DFT results

[r²SCAN+rVV10] C18H20CuN6O8 (P-1): absolute difference between majority- and minority-spin VBM energies = 0.58 eV, opposite-spin conduction band edge above the CBM = 1.11 eV
[r2SCAN meta-GGA] Eu3Pd4As4 (Pmmm): bulk modulus K = 90 GPa